Task: estimate the r2SCAN+rVV10 result for monoclinic C7H4Ag2O6S (C2/c).
Answer: O 2p electron count per atom (filled states) 4.8, band center ε_2p − E_VBM of occupied O states -4.27 eV, S 3p electron count per atom (filled states) 1.3 and band center ε_3p − E_VBM of occupied S states -7.36 eV